{"formula": "B2BiLuO6", "sg": "R-3", "case": "missing B atom", "xc": "r2SCAN with HSE06 band edges", "transition level above valence band (0/-1) [eV]": 1.47, "transition level below conduction band (0/-1) [eV]": 3.77, "transition level above valence band (-1/-3) [eV]": 1.80, "transition level below conduction band (-1/-3) [eV]": 3.45}
{"formula": "AlCo3NiSi3", "sg": "Pm", "xc": "DFT (r2SCAN)", "remark": "the magnetic order is undecided", "largest atomic moment [μB]": 0.72, "magnetisation [T]": 0.18, "size of the spin polarisation at Fermi level [%]": 30, "lead of parallel spins over the best other order [meV per magnetic atom]": 2}
{"formula": "(130) Ca2O4Zr surface", "sg": "Pbam", "xc": "DFT (r2SCAN)", "surface energy [J/m²]": 1.26}
{"formula": "CaMg2Sb2 (0001) grown on Ba4As2O (101)", "xc": "r2SCAN+rVV10", "work of separation [J/m²]": 0.851, "shortest distance across [Å]": 2.53, "interface dipole [eV]": 1.41}
{"formula": "NaRbTe5", "sg": "Cm", "xc": "r2SCAN+rVV10", "hole mass (along b) [m_e]": 0.18, "hole mass (at 12° from c) [m_e]": 0.47, "hole mass (at 12° from the normal to the bc plane) [m_e]": 0.81}
{"formula": "Ba(IO3)2·H2O", "sg": "C2/c", "xc": "r2SCAN+rVV10", "net moment [μB per atom]": 0.00}
{"formula": "BiLa6Pt4", "sg": "Cmcm", "xc": "DFT (r2SCAN)", "magnetisation [T]": 0.025, "spin polarisation at Fermi level [%]": -1}
{"formula": "YSc2In3Se6", "sg": "C2/m", "case": "In vacancy, site 4h at 0 0.16 0.5", "xc": "r2SCAN+rVV10 with HSE06 band edges", "remark": "Its formation energy is below zero at every Fermi level, so either the crystal takes up this defect in bulk, or a competing phase that would limit it isn't listed", "transition level above valence band (0/-1) [eV]": 0.00, "transition level below conduction band (0/-1) [eV]": 0.73}
{"formula": "B2Ba2KNaO6", "sg": "C2/m", "xc": "DFT (r2SCAN)", "electrons per atom (filled shells, O 2p)": 5.1, "band centre from the valence band top (filled shells, O 2p) [eV]": -2.20}
{"formula": "Mg2LiTlSe4", "sg": "Cm", "xc": "DFT (r2SCAN)", "lowest optical phonon at the zone centre (negative if imaginary) [cm⁻¹]": 41.99}
{"formula": "Cs2I6Sn double perovskite", "xc": "r2SCAN+rVV10", "elastic constant (C11) [GPa]": 20.0, "elastic constant (C12) [GPa]": 11.1, "elastic constant (C44) [GPa]": 10.3}
{"formula": "GeNi6Si", "sg": "R-3m", "case": "2/2 superlattice", "xc": "MACE-MPA-0 (machine-learned potential)", "bulk modulus [GPa]": 196}